PBEsol run on La6AsP3Se2 [C2, no. 5], biaxial ε∥ = +0.8%, (100) plane finished: volume = 27.4 Å^3/atom
r²SCAN+D3(BJ)-ATM run on Ga5N3As2 [R3m, no. 160] finished: volume = 15.3 Å^3/atom
r²SCAN run on EuNi2Si2N [I4/mmm, no. 139] finished: volume = 14.0 Å^3/atom
PBEsol run on Gd2MoO6 [I-42m, no. 121], 16 GPa finished: volume = 13.1 Å^3/atom